Computed values

vdW-DF-cx gives Ag2CuNbSe4 in I222 a magnetic moment per formula unit of 0.00 μB.
DFT (r2SCAN) predicts that Pt2ZnAl in I4/mmm has a magnetic moment per formula unit of 0.00 μB.
DFT (r2SCAN) gives KBe2F5 in P-3 a magnetic moment per formula unit of 0.00 μB.
DFT (r2SCAN) gives YHf3Ir2 in Pmc21 a magnetic moment per formula unit of 0.00 μB.